First-principles data

We ran SOGGA on YRh3Sn2 in P6mm and found that its formation energy is -0.70 eV/atom. We ran PET-OMAD-S (machine-learned potential) on ReB2-type ruthenium diboride and found that its formation energy is -0.30 eV/atom. We ran r²SCAN on tetragonal Ba4F10Sn in I4/m and found that its formation energy is -3.79 eV/atom. We ran r²SCAN on rhombohedral C2Hf3Sb2 in R-3m and found that its formation energy is -0.82 eV/atom. We ran MACE-MPA-0 (machine-learned potential) on monoclinic As4Ge2K3Rb in Cm and found that its formation energy is -0.39 eV/atom. When Ac2O3 in Pnma is calculated with r²SCAN+rVV10, the formation energy is -3.56 eV/atom. When monoclinic CrNi2 in C2/m is calculated with r²SCAN, the formation energy is 0.06 eV/atom. When NaSbF6 in R-3 is calculated with r²SCAN, the formation energy is -2.73 eV/atom. As measured, NaSbF6 (Fm-3m) has a formation enthalpy of -2060 kJ/mol, or -2.669 eV/atom (298 K). We ran r²SCAN on tetragonal O6RuSr2Zn in I4/m and found that its formation energy is -2.07 eV/atom. We ran r²SCAN+rVV10 on RTA (RTA) and found that its formation energy is -2.39 eV/atom. We ran HSE on tetragonal Ge3Nb2 in I4/mmm and found that its formation energy is -0.23 eV/atom. We ran r²SCAN on trigonal Ag6MgSr2 in P-3m1 and found that its formation energy is -0.17 eV/atom. We ran r²SCAN+rVV10, corrected for spin-orbit coupling on monoclinic Ag7P3PbS12 in P21/c and found that its formation energy is -0.29 eV/atom. We ran r²SCAN on monoclinic Ba2CeO6Pu in P21/c and found that its formation energy is -3.39 eV/atom. We ran r²SCAN on hexagonal GaRhV in P63/mmc and found that its formation energy is -0.55 eV/atom. When trigonal Ca2Ge7Pt12 in P-3 is calculated with r²SCAN, the formation energy is -0.64 eV/atom.